DFT results

| crystal | space group | experiment | theory | result |
|---|---|---|---|---|
| La3Rh4Al2 | C2/m | - | r2SCAN | shear modulus of elasticity 18.1 GPa; tensile modulus 51.2 GPa; Poisson coefficient 0.41; volumetric mass density 7.66 g/cm³; inverse volume compressibility 96.2 GPa; elastic anisotropy (universal index) 1.5 |
| monoclinic KAlP2O7 | P21/c | density 2.923 g/cm³ (monoclinic, experimental density) | r2SCAN | shear modulus of elasticity 51.4 GPa; tensile modulus 124 GPa; Poisson coefficient 0.20; volumetric mass density 2.91 g/cm³; inverse volume compressibility 68.7 GPa; elastic anisotropy (universal index) 0.33 |
| orthorhombic Sn2Te3 | Pnma | - | r²SCAN+rVV10 | shear modulus of elasticity 13.9 GPa; tensile modulus 34.2 GPa; Poisson coefficient 0.23; volumetric mass density 6.15 g/cm³; inverse volume compressibility 18.4 GPa; elastic anisotropy (universal index) 1.1 |
| GaAl3As4 | P63mc | - | r2SCAN | shear modulus of elasticity 44 GPa; tensile modulus 111 GPa |
| Ir2ZrIn | I4/mmm | - | r2SCAN | shear modulus of elasticity 96.7 GPa; tensile modulus 252 GPa; Poisson coefficient 0.30; volumetric mass density 14.3 g/cm³; inverse volume compressibility 211 GPa; elastic anisotropy (universal index) 0.33 |
| La6BiAs2S3 | C2/m | - | r²SCAN+rVV10 | shear modulus of elasticity 41.7 GPa; tensile modulus 105 GPa; Poisson coefficient 0.26; volumetric mass density 6.27 g/cm³; inverse volume compressibility 73.6 GPa; elastic anisotropy (universal index) 1.4 |
| monoclinic Ca3Rh2As4 | C2/m | - | r2SCAN | shear modulus of elasticity 21.2 GPa; tensile modulus 57.1 GPa; Poisson coefficient 0.35; volumetric mass density 5.55 g/cm³; inverse volume compressibility 60.6 GPa; elastic anisotropy (universal index) 9.2 |
| monoclinic Sr2ZnUO6 | P21/c | - | r2SCAN | shear modulus of elasticity 46 GPa; tensile modulus 122 GPa |
| hexagonal CaRu2Al9 | P6/mmm | - | r2SCAN | shear modulus of elasticity 69.0 GPa; tensile modulus 165 GPa; Poisson coefficient 0.20; volumetric mass density 3.94 g/cm³; inverse volume compressibility 82.3 GPa; elastic anisotropy (universal index) 0.88 |
| Ta3MnFe8 | R3m | - | r2SCAN | shear modulus of elasticity 112 GPa; tensile modulus 281 GPa; Poisson coefficient 0.25; volumetric mass density 10.9 g/cm³; inverse volume compressibility 188 GPa; elastic anisotropy (universal index) 0.09 |
| Mo4Fe3 | P6/mmm | - | r2SCAN | shear modulus of elasticity 83.0 GPa; tensile modulus 221 GPa; Poisson coefficient 0.33; volumetric mass density 9.50 g/cm³; inverse volume compressibility 217 GPa; elastic anisotropy (universal index) 0.63 |
| TiNiSi-type MnCoSi | - | - | r2SCAN | shear modulus of elasticity 93.0 GPa; tensile modulus 236 GPa; Poisson coefficient 0.27; volumetric mass density 6.55 g/cm³; inverse volume compressibility 163 GPa; elastic anisotropy (universal index) 0.34 |
| monoclinic Nb2PtSe6 | C2/m | - | r²SCAN+rVV10 | shear modulus of elasticity 22.4 GPa; tensile modulus 57.1 GPa; Poisson coefficient 0.27; volumetric mass density 7.11 g/cm³; inverse volume compressibility 33.8 GPa; elastic anisotropy (universal index) 3.3 |
| LaMo2SbO9 | C2/c | - | r2SCAN | shear modulus of elasticity 20.3 GPa; tensile modulus 52.5 GPa; Poisson coefficient 0.29; volumetric mass density 4.45 g/cm³; inverse volume compressibility 41.2 GPa; elastic anisotropy (universal index) 0.61 |
| Mg2Pt8As | P4/mmm | - | r2SCAN | shear modulus of elasticity 77.0 GPa; tensile modulus 205 GPa; Poisson coefficient 0.33; volumetric mass density 16.3 g/cm³; inverse volume compressibility 202 GPa; elastic anisotropy (universal index) 0.36 |
| LaTaO4 | P21/c | - | r2SCAN | shear modulus of elasticity 66 GPa; tensile modulus 172 GPa |